Calculated properties

* Ba₃LaS₄ (P2/c): r2SCAN+rVV10 heat capacity Cv at 50 K 72.0 J/(mol K), heat capacity Cv at 100 K 139.2 J/(mol K), heat capacity Cv at 200 K 180.0 J/(mol K), heat capacity Cv at 298 K 190.4 J/(mol K), heat capacity Cv at 600 K 197.6 J/(mol K), heat capacity Cv at 1000 K 198.4 J/(mol K)